Calculated properties

* NbTaS4 in R3m, #160: r2SCAN meta-GGA smallest eigenvalue of the plasma frequency tensor 0.34 eV, ratio of the second-largest to the largest principal plasma energy 1, solar absorptance of a flat surface 69 %, luminous transmittance in daylight (10 nm film) 71 %, plasmonic quality factor −ε_1/ε_2 at 633 nm 0.00, reflectivity at 633 nm 23 %
* ZnSc8Ti9N18 in P4/mmm: r2SCAN meta-GGA smallest eigenvalue of the plasma frequency tensor 4.67 eV, ratio of the second-largest to the largest principal plasma energy 0.84, solar absorptance of a flat surface 49 %, luminous transmittance in daylight (10 nm film) 67 %, plasmonic quality factor −ε_1/ε_2 at 633 nm 0.00, reflectivity at 633 nm 15 %
* Al6N5 in P3m1: r2SCAN meta-GGA smallest eigenvalue of the plasma frequency tensor 0.05 eV, ratio of the second-largest to the largest principal plasma energy 1, solar absorptance of a flat surface 63 %, plasmonic quality factor −ε_1/ε_2 at 555 nm 0.00, reflectivity at 555 nm 35 %
* Pr3SbTe2 in C2/m, #12: r2SCAN+rVV10 smallest eigenvalue of the plasma frequency tensor 4.07 eV, ratio of the second-largest to the largest principal plasma energy 0.98, solar absorptance of a flat surface 55 %, luminous transmittance in daylight (10 nm film) 62 %, plasmonic quality factor −ε_1/ε_2 at 633 nm 0.00, reflectivity at 633 nm 17 %
* Al3PtLi2O6 in R-3m, #166, wavelength: 633, thickness: 10: DFT (PBEsol) smallest eigenvalue of the plasma frequency tensor 0.01 eV, ratio of the second-largest to the largest principal plasma energy 1, reflectivity at 633 nm 13 %, plasmonic quality factor −ε_1/ε_2 at 633 nm 0.00, lightness in CIE L*a*b* colour space 47, a* (+ red, − green) -3
* Ba2PbInO6 in C2/m: r2SCAN+rVV10 smallest eigenvalue of the plasma frequency tensor 1.73 eV, ratio of the second-largest to the largest principal plasma energy 0.95, solar absorptance of a flat surface 76 %, luminous transmittance in daylight (200 nm film) 17 %, plasmonic quality factor −ε_1/ε_2 at 555 nm 0.00, reflectivity at 555 nm 9 %
* HfBiNd2O4 in P4/mmm, #123: r2SCAN meta-GGA smallest eigenvalue of the plasma frequency tensor 0.12 eV, ratio of the second-largest to the largest principal plasma energy 1, solar absorptance of a flat surface 52 %, luminous transmittance in daylight (10 nm film) 94 %, plasmonic quality factor −ε_1/ε_2 at 633 nm 0.00, reflectivity at 633 nm 47 %
* Cu2SCl in P-4m2: r2SCAN meta-GGA smallest eigenvalue of the plasma frequency tensor 1.86 eV, ratio of the second-largest to the largest principal plasma energy 1, solar absorptance of a flat surface 61 %, plasmonic quality factor −ε_1/ε_2 at 555 nm 0.00, reflectivity at 555 nm 13 %